First-principles data

formula, space group, system, theory, remark, result
hexagonal TiMnB4, P6/mmm, -, r2SCAN meta-GGA, -, Im ε_inter at ħω = 0.5 eV 56; Im ε_inter at ħω = 0.75 eV 44; Im ε_inter at ħω = 1 eV 36; Im ε_inter at ħω = 1.25 eV 37; Im ε_inter at ħω = 1.5 eV 29; Im ε_inter at ħω = 2 eV 21
CoB, Pnma, -, BEEF-vdW, -, DOS within ~0.2 eV of EF 0.243 states/eV per atom
cubic CaPd2In, Fm-3m, -, r2SCAN meta-GGA, -, shortest Ca–Pd bond length 2.91 angstrom; shortest Pd–In bond length 2.91 angstrom
monoclinic Cs2SiSe4, C2/m, -, HSE06 hybrid DFT, -, calculated minimum direct band gap 2.90 eV; calculated band gap with SOC 2.86 eV
monoclinic Mg2ZrNbN4, P2/m, -, r2SCAN meta-GGA, -, formation energy -1.4 eV/atom
orthorhombic Ir8Pd3Hg3ZnGa3Al6, Pmm2, -, r2SCAN meta-GGA, -, magnetic moment per atom 0.0 Bohr magnetons per atom
monoclinic GaMo2O6, Pc, -, r2SCAN+U, -, ρ 6.05 g/cm³; E_hull (compound itself excluded from the hull) 19 meV/atom
SrCu5As3, Cmcm, -, r2SCAN meta-GGA, -, "L* value 68; CIELAB a* (+ red, − green) -3; CIELAB b* -6; CIE 1976 a,b chroma 7"
orthorhombic CdSeO3, Pnma, -, HSE06 hybrid DFT, -, calculated bandgap 4.7 eV
tetragonal Ba2YO4, I4/mmm, -, r2SCAN meta-GGA, -, bulk modulus 90 GPa
monoclinic C24H26Cl2N4O12, P2/c, -, r2SCAN+rVV10, -, electron effective mass 7.30 m0
monoclinic K3NpO4(O2), P21/c, -, r2SCAN meta-GGA, -, max. phonon frequency 887 cm^-1; first moment of the normalized phonon density of states 276 cm^-1; first-moment Debye temperature 529 K; maximum phonon gap width Δω_max 90 cm^-1; E_ZPE 51.3 meV/atom; specific heat cv at 298 K 0.463 J/(g K)
monoclinic Sr6Ag3AlSn2, C2, +1% uniaxial strain along [001], SevenNet-0 (machine-learned potential), -, lowest zone-center optical phonon frequency (negative if imaginary) 45.99 cm^-1
orthorhombic La2RuZn, Amm2, -, r2SCAN meta-GGA, -, Drude plasma frequency 3.23 eV; Fermi velocity vF (rms) 3.67 ×10⁵ m/s; ρλ 18.0 ×10⁻¹⁶ Ω m²; smallest principal plasma frequency 2.47 eV; highest plasma frequency ωp in any direction 3.76 eV; ρ × λ (best axis) 14.1 ×10⁻¹⁶ Ω m²
3R-CaGe2, R-3m, -, r2SCAN + SOC, "The undoped crystal's own electrons and holes change the coefficient by 10 μV/K or more up to 10²⁰ per cm³ at 300 K, up to 10²⁰ at 600 K and up to 10²⁰ at 900 K, and the second set's often at heavier doping and lower temperature too. Those values, of which some even have their sign reversed, hang on the overlap, and on giving electrons and holes the same relaxation time. r2SCAN can close a real gap", intrinsic electrical conductivity in the a direction divided by the relaxation time at 300 K 54 ×10¹⁸ per Ω m s; intrinsic electrical conductivity in the a direction divided by the relaxation time at 600 K 54 ×10¹⁸ per Ω m s; intrinsic electrical conductivity in the a direction divided by the relaxation time at 900 K 56 ×10¹⁸ per Ω m s; intrinsic c-axis conductivity per unit relaxation time (σc/τ) at T = 300 K 110 ×10¹⁸ per Ω m s; intrinsic c-axis conductivity per unit relaxation time (σc/τ) at T = 600 K 110 ×10¹⁸ per Ω m s; intrinsic c-axis conductivity per unit relaxation time (σc/τ) at T = 900 K 110 ×10¹⁸ per Ω m s
orthorhombic Mg2SbN, Cmcm, -, r2SCAN meta-GGA, -, magnetic moment per atom 0.0 Bohr magnetons per atom
trigonal V4Sn2CN, P-3m1, -, r2SCAN meta-GGA, -, electronic DOS at the Fermi energy 0.53 per eV per atom
trigonal Fe9F31, P-3m1, -, r2SCAN+U, -, maximum local magnetic moment 4.10 μ_B; saturation magnetization 0.00 T; min(E_non-FM) − EFM -166 meV per magnetic atom
rhombohedral TaNSe, R-3m, -, r2SCAN+rVV10, -, elastic tensor component C11 226 GPa; elastic tensor component C12 81.2 GPa; elastic tensor component C13 21.5 GPa; elastic tensor component C33 52.1 GPa; elastic tensor component C44 13.4 GPa; elastic tensor component C14 0.6 GPa
Y2Na2S2TeSe, Amm2, -, r2SCAN-L, -, volume per atom 25 Å³ per atom
rhombohedral Ag3Bi3GeS8, R-3m, -, HSE06 hybrid DFT, -, calculated minimum direct band gap 1.36 eV; calculated band gap with SOC 0.69 eV; calculated Eg^dir (with SOC) 1.21 eV
monoclinic Hg2ZnTe3, Cc, -, G₀W₀@r2SCAN, -, lowest direct r2SCAN+G0W0 bandgap 0.57 eV; difference between the direct and fundamental band gaps (G0W0 from r2SCAN) 0.00 eV
orthorhombic C2N2Te2, P212121, at 4 GPa, r2SCAN+D3(BJ), -, volume per atom 20 Å³ per atom
cubic SrHg(111) on top of trigonal Hf2N2S(0001), -, -, r2SCAN+rVV10, -, shortest interfacial contact distance 2.49 angstrom; interfacial dipole energy -1.17 eV